Computed values

Task: estimate the DFT-r2SCAN result for LaCo2Si (Cmcm).
Answer: intraband plasma frequency 2.96 eV, root mean square (RMS) electron velocity on the Fermi surface 3.33 ×10⁵ m/s, ρ$_{0λ}$ product 19.9 ×10⁻¹⁶ Ω m², lowest plasma frequency ω$_{p}$ 2.21 eV, largest principal plasma frequency 3.34 eV and product of bulk resistivity and mean free path (ρ$_{0λ}$) along the optimal axis 16.0 ×10⁻¹⁶ Ω m²

Q: What does DFT-r2SCAN give for Ni$_{14}$GaSi (P4/mmm, no. 123)?
A: The intraband plasma frequency is 4.24 eV, the root mean square (RMS) electron velocity on the Fermi surface is 2.47 ×10⁵ m/s, the ρ$_{0λ}$ product is 9.97 ×10⁻¹⁶ Ω m², the lowest plasma frequency ω$_{p}$ is 3.88 eV, the largest principal plasma frequency is 4.41 eV and the product of bulk resistivity and mean free path (ρ$_{0λ}$) along the optimal axis is 9.34 ×10⁻¹⁶ Ω m².

Q: What does DFT-r2SCAN give for CaCo$_{4}$Si$_{6}$ (I$\bar{4}$2m, no. 121)?
A: The intraband plasma frequency is 2.71 eV, the root mean square (RMS) electron velocity on the Fermi surface is 3.53 ×10⁵ m/s, the ρ$_{0λ}$ product is 26.4 ×10⁻¹⁶ Ω m², the lowest plasma frequency ω$_{p}$ is 1.72 eV, the largest principal plasma frequency is 3.09 eV and the product of bulk resistivity and mean free path (ρ$_{0λ}$) along the optimal axis is 21.0 ×10⁻¹⁶ Ω m².

Q: What does DFT-r2SCAN give for ScNi2B2 (C2/c)?
A: The intraband plasma frequency is 3.34 eV, the root mean square (RMS) electron velocity on the Fermi surface is 2.96 ×10⁵ m/s, the ρ$_{0λ}$ product is 14.4 ×10⁻¹⁶ Ω m², the lowest plasma frequency ω$_{p}$ is 2.72 eV, the largest principal plasma frequency is 3.74 eV and the product of bulk resistivity and mean free path (ρ$_{0λ}$) along the optimal axis is 12.8 ×10⁻¹⁶ Ω m².

Task: estimate the DFT-r2SCAN result for RbAu$_{3}$Tl$_{4}$ (P4/mmm, no. 123).
Answer: intraband plasma frequency 4.84 eV, root mean square (RMS) electron velocity on the Fermi surface 7.98 ×10⁵ m/s, ρ$_{0λ}$ product 17.7 ×10⁻¹⁶ Ω m², lowest plasma frequency ω$_{p}$ 3.66 eV, largest principal plasma frequency 5.33 eV and product of bulk resistivity and mean free path (ρ$_{0λ}$) along the optimal axis 14.8 ×10⁻¹⁶ Ω m²

Q: What does DFT-r2SCAN give for BaPdAl4 (Pmma)?
A: The intraband plasma frequency is 3.34 eV, the root mean square (RMS) electron velocity on the Fermi surface is 5.95 ×10⁵ m/s, the ρ$_{0λ}$ product is 27.1 ×10⁻¹⁶ Ω m², the lowest plasma frequency ω$_{p}$ is 2.92 eV, the largest principal plasma frequency is 3.69 eV and the product of bulk resistivity and mean free path (ρ$_{0λ}$) along the optimal axis is 21.0 ×10⁻¹⁶ Ω m².

Q: What does DFT-r2SCAN give for Y4MgRh2Cu (P4/mmm)?
A: The intraband plasma frequency is 4.46 eV, the root mean square (RMS) electron velocity on the Fermi surface is 5.27 ×10⁵ m/s, the ρ$_{0λ}$ product is 13.3 ×10⁻¹⁶ Ω m², the lowest plasma frequency ω$_{p}$ is 4.38 eV, the largest principal plasma frequency is 4.50 eV and the product of bulk resistivity and mean free path (ρ$_{0λ}$) along the optimal axis is 13.1 ×10⁻¹⁶ Ω m².

Q: What does DFT-r2SCAN give for Zr$_{8}$Ta (I4/mmm, no. 139)?
A: The intraband plasma frequency is 5.08 eV, the root mean square (RMS) electron velocity on the Fermi surface is 4.01 ×10⁵ m/s, the ρ$_{0λ}$ product is 8.10 ×10⁻¹⁶ Ω m², the lowest plasma frequency ω$_{p}$ is 4.99 eV, the largest principal plasma frequency is 5.25 eV and the product of bulk resistivity and mean free path (ρ$_{0λ}$) along the optimal axis is 7.51 ×10⁻¹⁶ Ω m².

Task: estimate the DFT-r2SCAN result for Mg$_{6}$RhCu$_{2}$ (P$\bar{3}$m1, no. 164).
Answer: intraband plasma frequency 6.46 eV, root mean square (RMS) electron velocity on the Fermi surface 8.85 ×10⁵ m/s, ρ$_{0λ}$ product 10.7 ×10⁻¹⁶ Ω m², lowest plasma frequency ω$_{p}$ 6.07 eV, largest principal plasma frequency 6.65 eV and product of bulk resistivity and mean free path (ρ$_{0λ}$) along the optimal axis 10.2 ×10⁻¹⁶ Ω m²

Q: What does DFT-r2SCAN give for Y2CuSn6 (Cmmm)?
A: The intraband plasma frequency is 4.43 eV, the root mean square (RMS) electron velocity on the Fermi surface is 8.39 ×10⁵ m/s, the ρ$_{0λ}$ product is 22.5 ×10⁻¹⁶ Ω m², the lowest plasma frequency ω$_{p}$ is 2.70 eV, the largest principal plasma frequency is 5.43 eV and the product of bulk resistivity and mean free path (ρ$_{0λ}$) along the optimal axis is 15.1 ×10⁻¹⁶ Ω m².

Q: What does DFT-r2SCAN give for LaMg$_{3}$Rh$_{8}$ (R3m, no. 160)?
A: The intraband plasma frequency is 4.34 eV, the root mean square (RMS) electron velocity on the Fermi surface is 3.86 ×10⁵ m/s, the ρ$_{0λ}$ product is 10.9 ×10⁻¹⁶ Ω m², the lowest plasma frequency ω$_{p}$ is 4.04 eV, the largest principal plasma frequency is 4.48 eV and the product of bulk resistivity and mean free path (ρ$_{0λ}$) along the optimal axis is 10.4 ×10⁻¹⁶ Ω m².

Q: What does r2SCAN+rVV10 give for Ba$_{2}$Pd$_{3}$AuSb$_{4}$ (P$\bar{4}$m2, no. 115)?
A: The intraband plasma frequency is 4.01 eV, the root mean square (RMS) electron velocity on the Fermi surface is 5.90 ×10⁵ m/s, the ρ$_{0λ}$ product is 19.2 ×10⁻¹⁶ Ω m², the lowest plasma frequency ω$_{p}$ is 2.93 eV, the largest principal plasma frequency is 4.45 eV and the product of bulk resistivity and mean free path (ρ$_{0λ}$) along the optimal axis is 15.9 ×10⁻¹⁶ Ω m².